Simulation summary

Task: estimate the r²SCAN with HSE06 band edges result for crystalline W3TiN4 on amorphous Al2O3 with 2 O/nm² between them (remark: a learned potential made the glass; doubtful).
Answer: hole barrier 4.241 eV